{"compound": "rocksalt CsF", "method": "DFT (PBEsol)", "cell volume V [Å³]": 213.8, "number of atoms in the cell": 8, "volume per atom [Å³]": 26.72}
{"compound": "CsO3Cl", "space_group": "R3m", "method": "r2SCAN meta-GGA", "volume of the unit cell (hexagonal axes) [Å³]": 291.5, "number of atoms in the cell": 15, "volume per atom [Å³]": 19.43}
{"compound": "LuMnO₃", "space_group": "Pnma", "method": "r2SCAN+U", "volume of the conventional unit cell (Z = 4) [Å³]": 220.2, "volume per atom [Å³]": 11.01}
{"compound": "SnGeO₂", "space_group": "R3̄m", "method": "MACE-MPA-0 (machine-learned potential)", "cell volume V (hexagonal axes) [Å³]": 183.4, "number of formula units Z": 3, "volume per atom [Å³]": 15.28}
{"compound": "simple cubic As", "method": "vdW-DF3-opt2", "unit cell volume (1 atom) [Å³]": 20.25, "volume per atom [Å³]": 20.25}
{"compound": "LiMgF₃", "space_group": "Pm3̄m", "method": "DFT-LDA", "unit cell volume (5 atoms) [Å³]": 43.42}
{"compound": "AgCd₂AlSe₄", "space_group": "Cm", "method": "HSE06 hybrid DFT", "unit cell volume [Å³]": 431.8, "number of formula units Z": 2, "volume per atom [Å³]": 26.98}
{"compound": "Hf₂V", "space_group": "C2/m", "method": "HSE06 hybrid DFT", "volume of the conventional unit cell (Z = 4) [Å³]": 234.8}
{"compound": "MnFe₅Pd₂", "space_group": "Pmmm", "method": "DFT (PBEsol)", "cell volume (8 atoms) [Å³]": 100.5, "volume per atom [Å³]": 12.56}
{"compound": "In₄Se₃S", "space_group": "P3m1", "method": "r2SCAN+D3(BJ)", "unit-cell volume [Å³]": 230.8, "number of formula units Z": 1, "volume per atom [Å³]": 28.85}
{"compound": "InF₃", "space_group": "R3̄c", "method": "AM05", "unit cell volume (hexagonal axes, Z = 6) [Å³]": 340.9}
{"compound": "NaSbOCl₄", "space_group": "C2/m", "method": "r2SCAN+D3(BJ)", "unit-cell volume [Å³]": 313.1, "number of atoms in the cell": 14, "volume per atom [Å³]": 22.36}
{"compound": "CuTa₃O₈", "space_group": "Ibam", "method": "r2SCAN meta-GGA", "unit cell volume [Å³]": 535.2, "number of atoms in the cell": 48}
{"compound": "HfZrTaN₃", "space_group": "P2₁/m", "method": "DFT (PBE)", "volume of the unit cell (Z = 2) [Å³]": 138.0, "volume per atom [Å³]": 11.50}
{"compound": "MgAgZn₂", "space_group": "I4̄m2", "method": "r2SCAN meta-GGA", "cell volume (8 atoms) [Å³]": 128.5}
{"compound": "AsNbO4", "space_group": "P-4m2", "method": "DFT (PBE)", "unit cell volume [Å³]": 68.37, "number of atoms in the cell": 6}